{"formula": "tetragonal CrF6Hf", "sg": "I4/mmm, #139", "xc": "r2SCAN+U", "maximum spin moment within an atomic sphere [Bohr magnetons]": 3.17}
{"formula": "hexagonal Ca6Ga2Rh", "sg": "P-62m, #189", "xc": "r²SCAN", "ΔH_f [eV atom⁻¹]": -0.37}
{"formula": "trigonal GeO16Si7", "sg": "P3121, #152", "xc": "r²SCAN", "Fröhlich coupling constant α for electrons": 1.79, "polaronic binding energy of a conduction electron [meV]": 179, "electron polaron effective mass [m_0]": 0.80, "average ħω_LO [meV]": 98}
{"formula": "tetragonal Mg3Sb", "sg": "I4/mmm, #139", "xc": "r²SCAN", "computed band gap E_g [eV]": 0.00}
{"formula": "rhombohedral Ge3Si5Sn2", "sg": "R3m, #160", "case": "under an applied pressure of 1 GPa", "xc": "r²SCAN", "unit cell dimension a [angstrom]": 4.036, "lattice constant c [angstrom]": 49.58, "density [g/cm³]": 4.243, "avg. NN distance r_NN [angstrom]": 2.423, "shortest Ge–neighbor distance in the first coordination shell [angstrom]": 2.390, "longest Ge–neighbour distance in the first coordination sphere [angstrom]": 2.635}
{"formula": "orthorhombic AuPd2Ti2", "sg": "Cmcm, #63", "case": "(0 0 1) face", "xc": "r²SCAN", "workfunction [eV]": 4.34}
{"formula": "1T-hafnium ditelluride", "sg": "P-3m1, #164", "xc": "r2SCAN+D3(BJ)", "N(E) within ~0.2 eV of E_F [states/eV per atom]": 0.160, "Fermi-surface average of v_F [10⁵ m/s]": 3.638}
{"formula": "trigonal Hf3IrRh2", "sg": "P-3m1, #164", "xc": "r²SCAN", "orbital-resolved DOS at E_F for Hf 5d (eV⁻¹ per Hf atom)": 0.71, "orbital-resolved DOS at E_F for Rh 4d (eV⁻¹ per Rh atom)": 0.69, "orbital-resolved DOS at E_F for Ir 5d (eV⁻¹ per Ir atom)": 0.60}
{"formula": "Sc2SeS2", "sg": "Immm", "case": "Zr on Sc's site, in the growth that favours it most", "xc": "r2SCAN with HSE06 band edges", "formation energy at the VBM for charge state +1 [eV]": -1.44, "formation energy at the VBM for charge state 0 [eV]": 0.44, "formation energy at the VBM for charge state -1 [eV]": 2.56, "formation energy at the VBM for charge state -2 [eV]": 5.42}
{"formula": "orthorhombic CsF2PuSe", "sg": "Cmcm, #63", "xc": "r2SCAN+rVV10", "computed electronic band gap E_g with SOC included [eV]": 0.00}
{"formula": "trigonal As2C2TaTi3", "sg": "P3m1, #156", "xc": "r²SCAN", "remark": "metallic, and in good metals electrons carry most of the heat", "Wiedemann–Franz estimate of κ_e at T = 300 K [W/m-K]": 15, "bulk-to-shear modulus ratio": 1.77, "longitudinal wave velocity [km/s]": 6.63, "shear wave velocity [km/s]": 3.76, "Debye sound velocity v_D [km/s]": 4.18, "Debye temp. [K]": 523, "κ_L,min [W/m-K]": 1.4}
{"formula": "Ba2HfZrO6", "sg": "Fm-3m", "xc": "r2SCAN shifted to the HSE06 gap", "static index of refraction (electronic only)": 2.03, "high-frequency dielectric constant": 4.11, "real part of the complex refractive index at 589 nm": 2.07, "V-number": 39, "threshold energy for direct absorption of 1 per micrometer [eV]": 5.12, "computed onset energy in excess of the band gap E_g [eV]": 0.21}
{"formula": "tetragonal AgIn5Se4Te4", "sg": "P-42m, #111", "xc": "r2SCAN+rVV10", "remark": "without LO-TO splitting", "highest phonon wavenumber at q = 0 (without LO–TO splitting) [1/cm]": 210}
{"formula": "Cu2IrO5", "sg": "C2/c", "xc": "r²SCAN", "3d-projected electron count per Cu site in the occupied bands": 9.1, "band center ε_3d − E_F of occupied Cu states [eV]": -3.00, "5d-projected electron count per Ir site in the occupied bands": 6.4, "band center ε_5d − E_F of occupied Ir states [eV]": -4.35, "2p-projected electron count per O site in the occupied bands": 4.9, "band center ε_2p − E_F of occupied O states [eV]": -4.33}
{"formula": "junction between PbHfO3 and SrSnO3, coherently strained to (001)-oriented SrSnO3", "xc": "a dielectric-dependent hybrid + SOC", "remark": "this method failed a lab check: barrier for electrons", "conduction band offset ΔE_c (positive if lower in PbHfO3) [eV]": -0.614}
{"formula": "shandite Co3S2Sn2", "xc": "GGA-PBEsol", "ΔH_f [eV atom⁻¹]": -0.44}
{"formula": "LaMgInTe3", "sg": "Cmcm", "xc": "r2SCAN+rVV10", "remark": "has imaginary modes", "wavenumber of the most imaginary phonon mode [1/cm]": -16, "maximum phonon frequency [1/cm]": 280, "highest longitudinal-optic mode frequency at the Brillouin zone centre [1/cm]": 279}
{"formula": "tetragonal GePSr4", "sg": "P4/mmm, #123", "xc": "r²SCAN", "modulus of rigidity [GPa]": 19.8, "Young modulus [GPa]": 49.8, "Poisson's ratio": 0.26, "density [g/cm³]": 3.65, "bulk modulus (K) [GPa]": 34.1, "A_U": 1.2}
{"formula": "F-43m BeSe(100) on Pbam PbZrO3(001)", "xc": "r2SCAN+rVV10 with HSE06 band edges", "valence band offset ΔE_v (positive if lower in PbZrO3) [eV]": 1.56, "conduction band offset ΔE_c (positive if lower in PbZrO3) [eV]": 1.36}
{"formula": "cubic AgLi2Sb", "sg": "F-43m, #216", "xc": "HSE", "high-frequency dielectric constant": 14.6, "index of refraction (n)": 3.82, "linear birefringence": 0.000, "reflectivity below the band gap": 0.342, "electronic polarizability [Å³ per formula unit]": 14.2}
{"formula": "orthorhombic AlInS2Se", "sg": "Cmc21, #36", "case": "+1.5% (010) biaxial strain", "xc": "HSE06+D3", "mean atomic volume [Å³ per atom]": 24.0}
{"formula": "triclinic Hf3O12Yb4", "sg": "P-1, #2", "xc": "r²SCAN", "E_hull [meV atom⁻¹]": 0.0, "crystal binding energy relative to isolated atoms [eV atom⁻¹]": 6.88, "density [g/cm³]": 9.76, "formation energy per atom including spin-orbit coupling [eV atom⁻¹]": -3.677}
{"formula": "tetragonal BeHgS2", "sg": "I-42d, #122", "xc": "r²SCAN", "largest eigenvalue of κ_lat (r2SCAN, phonon BTE, T = 300 K) [W/m-K]": 2.13}
{"formula": "orthorhombic ScSiW", "sg": "Pnma, #62", "xc": "r²SCAN", "interband imaginary permittivity ε″ at 0.5 eV": 32, "interband imaginary permittivity ε″ at 0.75 eV": 24, "interband imaginary permittivity ε″ at 1 eV": 26, "interband imaginary permittivity ε″ at 1.25 eV": 25, "interband imaginary permittivity ε″ at 1.5 eV": 23, "interband imaginary permittivity ε″ at 2 eV": 20}